Calculated properties

TiC/2.1 nm HfO2/0.5 nm SiO2 (O-plane vacancies: 3, contact-plane vacancies: 4, 2nd plane: 3 N + 1 O)
functional: Tsu-Esaki tunnelling with the PBEsol/HSE06 barrier and PBEsol band mass
log10 of the gate leakage J_leak: -1.92 A/cm²